DFT results

| Crystal | Symmetry | Method | Result |
|---|---|---|---|
| CaAg2Ge2 (calcium silver germanide) | I4/mmm | PET-OMAD-S (machine-learned potential) | cell volume 198.1 Å³; number of atoms in the cell 10 |
| GaMo4Te4Se4 | F-43m | DFT-r2SCAN | unit cell volume (Z = 4) 1239 Å³; volume per atom 23.82 Å³ |
| Be2CdSe3 (beryllium cadmium selenide) | Fdd2 | DFT-r2SCAN | cell volume V 1972 Å³; number of formula units Z 16; volume per atom 20.54 Å³ |
| melilite-type Ba2ZnGe2OS6 | - | r2SCAN+rVV10 | volume of the conventional unit cell (24 atoms) 591.8 Å³ |
| IrCu6 | P-1 | r2SCAN+rVV10 | unit cell volume 82.78 Å³; number of formula units Z 1 |
| CaIn2SnO6 (calcium indium tin oxide) | R3 | DFT-HSE06 | unit-cell volume (hexagonal axes, 30 atoms) 388.9 Å³ |
| Cs4Au3F13 (cesium gold fluoride) | C2 | DFT-r2SCAN | cell volume (Z = 2) 828.0 Å³; volume per atom 20.70 Å³ |
| La4Zn4SiGe3 | Imm2 | PET-OMAD-S (machine-learned potential) | unit cell volume (24 atoms) 532.5 Å³ |